When orthorhombic NaHgIn4 in Pmmm, No. 47 is calculated with DFT-r2SCAN, the conventional cell volume (6 atoms) is 155.2 Å³.